First-principles data

Q: What does r²SCAN-L give for CdIrNiGa intermetallic (#216)?
A: The cell volume is 236.1 Å³ and the number of formula units Z is 4.

Task: estimate the r²SCAN+D4 result for rhombohedral Sb2Te3 (R-3m).
Answer: cell volume (hexagonal axes, Z = 3) 504.1 Å³ and volume per atom 33.61 Å³

Task: estimate the DFT-r2SCAN result for body-centered cubic Ba.
Answer: cell volume (2 atoms) 130.1 Å³ and volume per atom 65.05 Å³

Q: What does DFT-PBEsol give for Mg₃Zn₂S₃Se₂ (#160)?
A: The cell volume (hexagonal axes) is 675.8 Å³ and the number of atoms in the cell is 30.

Q: What does DFT-PBEsol give for ThCoSn (Pnma)?
A: The cell volume (12 atoms) is 247.3 Å³.

Q: What does DFT-r2SCAN give for Sb2O3 (Fd-3m)?
A: The cell volume (Z = 16) is 1443 Å³.

Q: What does MS1 give for Li2BaCaP2 (P-3m1)?
A: The cell volume (6 atoms) is 132.8 Å³.

Task: estimate the DFT-PBE result for CoAl intermetallic (#10).
Answer: cell volume 95.94 Å³ and number of formula units Z 4

Task: estimate the DFT-PBEsol result for Hf₄GeSiN₈ (#12).
Answer: cell volume (28 atoms) 329.6 Å³

Q: What does vdW-DF-cx give for the niobium telluride Nb₃Te₄ (#176)?
A: The cell volume is 355.4 Å³ and the number of atoms in the cell is 14.

Task: estimate the DFT-r2SCAN result for SrCaGeO₄ (#63).
Answer: cell volume (Z = 4) 347.1 Å³

Task: estimate the r²SCAN+rVV10 result for the lanthanum aluminum germanide LaAl₂Ge₂ (#164).
Answer: cell volume (5 atoms) 111.4 Å³

Task: estimate the DFT (LDA) result for Ni₅Pd intermetallic (#123).
Answer: cell volume 64.92 Å³ and number of formula units Z 1

Q: What does PET-OMat-S (machine-learned potential) give for the iron cobalt nitride Fe₂Co₂N (#123)?
A: The cell volume is 52.90 Å³ and the number of atoms in the cell is 5.

Q: What does DFT-PBEsol give for Sc₄HfAl₂ intermetallic (#166)?
A: The cell volume (hexagonal axes, 21 atoms) is 437.7 Å³.

Q: What does DFT-r2SCAN give for hollandite-type KAlTi₃O₈ (#8)?
A: The cell volume (26 atoms) is 293.3 Å³.

Q: What does HISS give for MnGaSn intermetallic (#107)?
A: The cell volume is 122.4 Å³ and the number of atoms in the cell is 6.

Task: estimate the PET-MAD-S 1.6 (machine-learned potential) result for Ta3Nb5AlGaGe2 (P1).
Answer: cell volume 203.3 Å³, number of formula units Z 1 and volume per atom 16.94 Å³

Task: estimate the rev-vdW-DF2 result for HPO2F2 (Cmc21).
Answer: cell volume 426.5 Å³ and number of formula units Z 4

Task: estimate the DFT (LDA) result for the cobalt nickel silicide CoNi₂Si₆ (#71).
Answer: cell volume 225.4 Å³ and number of formula units Z 2

Task: estimate the DFT-PBE result for rhombohedral LaGaO₃.
Answer: cell volume (hexagonal axes, Z = 6) 365.7 Å³

Task: estimate the EAM (force field) result for Fe4Ag5 (I4/mmm).
Answer: cell volume (Z = 2) 271.2 Å³

Task: estimate the BEEF-vdW result for Mo2Sn3Si (Fmm2).
Answer: cell volume 477.5 Å³, number of formula units Z 4 and volume per atom 19.90 Å³

Task: estimate the MACE-MPA-0 (machine-learned potential) result for Cr2SbTe6 (P-31m) (remark: not the ground state).
Answer: cell volume 259.8 Å³ and number of formula units Z 1